Computed values

GaV (space group No. 65) / PBEsol (remark: doubtful: it relaxed to a cell whose proportions differ from the given one's by over 8%) / lowest optical-branch frequency at the BZ center (negative for an imaginary mode) 181.9 1/cm / mean linear thermal expansivity at 300 K 10.85 ppm/K / Grüneisen coefficient at a temperature of 300 K 1.862 / C_p(300 K) 47.90 J/(mol K) / absolute entropy at 298.15 K 58.84 J/(mol K)
Fe2NpGe2 (space group No. 12) / r2SCAN / hull distance 0.0 meV/atom / cohesive energy 4.64 eV per atom / Fermi-level density of states 0.51 per eV per atom / unrenormalized Sommerfeld coefficient γ_0 6.05 mJ/(mol K²) / mass density 9.52 g/cm^3 / heat of formation with spin-orbit effects included -0.321 eV per atom
K6Pb2O5 (space group P-1) / r2SCAN / C_V at 50 K 103 J/(mol K) / C_V at 100 K 191 J/(mol K) / C_V at 200 K 268 J/(mol K) / C_V at 298 K 295 J/(mol K) / C_V at 600 K 316 J/(mol K) / C_V at 1000 K 321 J/(mol K)
Mo2GeSi3 (space group No. 123) / PBEsol+DMFT / Sommerfeld coefficient 1.014 mJ/(mol K²)